Computed values

Br1 Cu1 Se1 Te1 (P21/c, no. 14) (temperature: 600, bands: hse06, carriers: holes, doping: 19) was studied in AMSET without the carriers' screening of phonons (r2SCAN's bands fitted to HSE06's, with spin-orbit coupling), where its AMSET-predicted Seebeck coefficient α at nh = 10¹⁹ cm⁻³ and T = 600 K equals 587 μV K⁻¹, its maximum p-type power factor at 600 K from AMSET equals 8.0 μW/(cm K²), its doping-optimised p-type AMSET power factor along the most favourable axis at 600 K equals 12.8 μW/(cm K²), its ratio of the maximum p-type power factor along the best axis to the worst-axis power factor at the same carrier concentration (AMSET, 600 K) equals 2.8 and its ZT_max (p-type, T = 600 K, κph assumed) equals 0.41.